Computed values

Crystal  Space group  Theory  Remark  Magnetic moment per formula unit [μB]
CaV3O8  C2/m  HSE06  the magnetic order is undecided  1.00
iron diselenide  Pa-3, #205  r²SCAN+rVV10  -  0.00
Li4IrO5  P-1  r²SCAN  -  0.00
KRbCrF6  F-43m, #216  revPBE  another spin order may be lower  2.00
DyZr3N2  Pmma, #51  r²SCAN  4f moments left out; the magnetic order is undecided  0.25
SrCa15SmCu31O64  P1, #1  r²SCAN+U  4f moments left out  0.00
BaCoNiAs2  I-4m2  LDA  other calculations of this phase find no net moment  0.57
Ni3TiSe2S2  Cmm2, #35  r²SCAN  -  0.00
YPtSi3  I4mm, #107  GGA-PBEsol  -  0.00
Li4CrHf3S8  R-3m, #166  r²SCAN  -  3.61
CsHfV12Sn7Sb7  P-6m2  r²SCAN+rVV10  -  0.00
Co2RuSn  Fm-3m  rMS-RPBEl  -  4.50
LiPtH2F8  P-1, #2  r²SCAN+rVV10  -  1.00
B2 CoTi  Pm-3m  r²SCAN  -  0.89
PbLa2O4  Fd-3m, #227  r²SCAN  -  0.00
Fe6Ir2RhAu3  C2/m, #12  vdW-DF-cx  another spin order may be lower  20.02
BeAl2Se4  P-42m, #111  r²SCAN+rVV10  -  0.00
ZnGa2HfS6  C2  r²SCAN+rVV10  -  0.00
Hf3B4  Immm, #71  vdW-DF3-opt2  -  0.00
Mg2MnCdS2Te2  Cm, #8  HSE06  another spin order may be lower  5.00
Ba6Mg23  Fm-3m, #225  GGA-PBEsol  the magnetic order is undecided  0.83
Tl2TiF6  P-3m1, #164  r²SCAN  -  0.00
Cu3Au4Ga  Pmma, #51  r²SCAN  -  0.00
CuGa2AsTe2  Cmc21, #36  r²SCAN+rVV10  -  0.00
Li4(BH4)I3  P63mc  r²SCAN  -  0.00
Ti4H3  Pm-3m, #221  GGA-PBE  -  0.00
Rb5K5Cd3O8  Cm, #8  r²SCAN  -  0.00
RbMnF4  Pbam, #55  r²SCAN+U  -  4.00
MnFe2Co  P4mm, #99  r²SCAN  another spin order may be lower  10.59
KBaTiNbO6  Pm, #6  r²SCAN  -  0.00
GdIr3Be2  P6/mmm, #191  r²SCAN  -  7.05
La3Lu5Ni8  Pm-3m, #221  r²SCAN  -  0.00